Simulation summary

crystal & symmetry & case & functional & remark & result \\
\hline
ordered MgSn$_{0.5}$Ge$_{0.5}$P$_{2}$ & I-4, No. 82 & missing tin atom (V$_{\mathrm{Sn}}$) & HSE & further charges may be stable & (+/2+) thermodynamic transition level above the valence band edge 0.73 eV; (+/2+) thermodynamic transition level below the conduction band edge 1.55 eV; (0/+) thermodynamic transition level above the valence band edge 0.80 eV; (0/+) thermodynamic transition level below the conduction band edge 1.47 eV; (2-/0) thermodynamic transition level above the valence band edge 2.00 eV; (2-/0) thermodynamic transition level below the conduction band edge 0.27 eV \\
RuAcPN & P4/nmm, No. 129 & - & r²SCAN & - & visible light transmission (VLT) through a 10 nm film 52 %; width of the hyperbolic frequency range 0.07 eV; average interband ε₂ between 800 and 2500 nm 1.8 \\
MgIn$_{3}$ intermetallic & P4/mmm, No. 123 & - & r²SCAN & - & optical dielectric constant (real part, 633 nm) -39; absorptive part ε$_{2}$ of the complex permittivity for 633 nm light 16 \\
copper oxide CuO$_{2}$ & R-3m, No. 166 & - & DFT-LDA & - & lowest optical phonon frequency at Γ (imaginary shown as negative) 273.1 cm^-1 \\
BaKPSe$_{4}$ & Pnma, No. 62 & - & r2SCAN+rVV10 & - & energy separation between the two highest valence bands 0.00 eV \\
Y$_{2}$Pd$_{3}$AgSn$_{4}$ intermetallic & P-4m2, No. 115 & - & r²SCAN & - & ħω_p 4.99 eV; RMS Fermi velocity 7.19 ×10⁵ m/s; resistivity–mean free path product (ρλ) 14.7 ×10⁻¹⁶ Ω m²; smallest intraband plasma frequency 4.56 eV; maximum plasma frequency 5.19 eV; product of bulk resistivity and mean free path (ρ$_{0λ}$) along the optimal axis 13.6 ×10⁻¹⁶ Ω m² \\
thallium rhodium chloride Tl₃RhCl₇ & Cm & - & r2SCAN+rVV10 & - & mean energy of the filled chlorine 3p states measured from the Fermi level -2.69 eV \\
cubic InAs(110)/hexagonal WSe$_{2}$(0001) interface, lattice match 2 & - & - & r2SCAN+rVV10 with HSE06 band edges & - & valence-band edge of InAs above that of WSe$_{2}$ 0.0581 eV; conduction-band edge of InAs above that of WSe$_{2}$ -1.07 eV \\
calcium indium oxide CaIn$_{2}$O$_{4}$ & Pnma, No. 62 & - & r²SCAN & - & shear elastic modulus 70.5 GPa; Young's modulus E 183 GPa; Poisson ratio 0.30; density 6.30 g/cm³; bulk modulus 148 GPa; universal anisotropy factor A$_{U}$ 0.19 \\
TbTaO4 & C2/c & O vacancy, site 8f at 0.24 0.47 0.21 & r2SCAN with HSE06 band edges & - & zero-phonon energy for hole capture at a centre of charge +1 3.42 eV; lattice reorganization energy λ (h⁺ capture, initial q = +1) 1.36 eV; mean energy of the phonons coupled to hole capture by a centre of charge +1 45 meV; lower limit on the Huang–Rhys factor for hole capture by a center of charge +1 30.6; classical barrier for nonradiative hole capture in charge state +1 0.78 eV; free-to-bound emission peak (radiative hole capture, initial q = +1) 2.06 eV \\
YSc$_{2}$Au intermetallic & Cmcm, No. 63 & - & r²SCAN & - & occupation n_4d per Y atom 2.2; mean energy of the filled yttrium 4d states measured from the Fermi level -1.26 eV; occupation n_3d per Sc atom 1.8; mean energy of the filled scandium 3d states measured from the Fermi level -1.22 eV; occupation n_5d per Au atom 9.5; mean energy of the filled gold 5d states measured from the Fermi level -5.33 eV \\
BaCaZnBi$_{2}$ intermetallic & Cmc2$_{1}$, No. 36 & - & r2SCAN+rVV10 & - & closest Zn–Bi contact distance 2.82 Å; closest Ca–Bi contact distance 3.21 Å; closest Ba–Bi contact distance 3.51 Å \\